First-principles data

| formula | symmetry | case | method | remark | result |
|---|---|---|---|---|---|
| monoclinic Au$_{3}$AlSbBi | P2$_{1}$/m | - | DFT-PBEsol | - | mean density of states in a window of roughly ±0.4 eV centred on E$_{F}$ 0.369 states/eV per atom |
| HfSe3 | P21/m | - | r²SCAN+D3(BJ) | - | softest optical mode frequency at q = 0 (negative if unstable) 49.41 cm^-1 |
| tetragonal GaCuPt$_{2}$La | I$\bar{4}$m2 | - | DFT-r2SCAN | - | theoretical band-gap energy 0.0 eV |
| YRh2Ga2 | P4/nmm | - | DFT-r2SCAN | - | theoretical band-gap energy 0.0 eV |
| cubic Pt$_{4}$LaBa | F$\bar{4}$3m | cell parameters taken from CaLaPt$_{4}$ | DFT-HSE06 | - | theoretical band-gap energy 0.0 eV |
| P21/m MoTe2(001) on Im-3m Cs(110) | - | - | r²SCAN+rVV10 | - | work of separation 0.756 J m-2; shortest interatomic distance across the interface 3.60 Å; Φ(MoTe$_{2}$) − Φ(Cs) 2.61 eV |
| SrSb2F12 | P-1 | - | r²SCAN+rVV10 | - | elastic tensor component C$_{11}$ 67.6 GPa; elastic tensor component C$_{12}$ 13.4 GPa; elastic tensor component C$_{13}$ 14.2 GPa; elastic tensor component C$_{22}$ 55.7 GPa; elastic tensor component C$_{23}$ 17.4 GPa; elastic tensor component C$_{33}$ 44.8 GPa |
| tetragonal PtNi$_{3}$Sr$_{2}$Ge$_{4}$ | P$\bar{4}$m2 | - | DFT-r2SCAN | - | interband part of Im ε(ω) at a photon energy of 3 eV 7.0; interband part of Im ε(ω) at a photon energy of 5 eV 6.5 |
| 60ZrO$_{2}$·40TiO$_{2}$ glass | - | - | r²SCAN+rVV10 | a learned potential made the glass | harmonic vibrational heat capacity per unit mass at 500 K 0.627 J/g·K; harmonic vibrational heat capacity per unit mass at 600 K 0.649 J/g·K |
| Pt$_{2}$Si contact on GaP(110) | - | - | DFT-r2SCAN | - | interface energy E$_{int}$ 0.82 J m-2 |
| SrB2C2 | I4/mcm | electrons | r²SCAN + SOC | The undoped crystal's own electrons and holes change the coefficient by 10 μV/K or more up to 10¹⁸ per cm³ at 600 K and up to 10¹⁹ at 900 K, and the second set's often at heavier doping and lower temperature too. Those values, of which some even have their sign reversed, hang on the gap, and on giving electrons and holes the same relaxation time. r2SCAN usually makes a gap too narrow. HSE06 gives these bands a gap of 0.85 eV | peak τ-scaled power factor σS²/τ at 300 K 6.8 ×10¹⁰ W/(m K² s); peak τ-scaled power factor σS²/τ at 600 K 26 ×10¹⁰ W/(m K² s); peak τ-scaled power factor σS²/τ at 900 K 59 ×10¹⁰ W/(m K² s) |
| tetragonal Co$_{4}$YCaP$_{4}$ | P4/mmm | - | DFT-r2SCAN | - | logarithmic derivative of the magnetic moment with respect to volume 0.81; bulk modulus B 128 GPa |
| monoclinic MoNaSbO$_{5}$ (110) | P2$_{1}$/c | Na-terminated, with O beneath | DFT-r2SCAN | - | γ$_{surf}$ 0.4 J m-2 |
| trigonal Pd$_{2}$CeCaP$_{2}$ | P$\bar{3}$m1 | - | DFT-HSE06 | - | largest unsigned sphere-projected magnetic moment among cerium sites 0.97 μB |
| orthorhombic ordered Mg$_{0.25}$Cd$_{0.75}$Se$_{0.25}$Te$_{0.75}$ | Pmm2 | +1% strain applied along the [010] axis | DFT-PBEsol | - | theoretical band-gap energy 0.8 eV |
| tetragonal copper(II) oxide | P4$_{2}$/mmc | Cu–O antisite pair, charge: 0 | DFT-r2SCAN | ends as another defect, in which an exchanged atom lies far from the site that it was given | formation energy of a close antisite pair 7.19 eV |